Calculated properties

## AgInMgSe3 in Cm, No. 8
r2SCAN and r2SCAN+rVV10 results
maximum polar-mode LO frequency ωLO: 323 cm^-1

## AsHfY in P4/nmm, No. 129
r2SCAN meta-GGA results
average volume per atom: 22 A^3/atom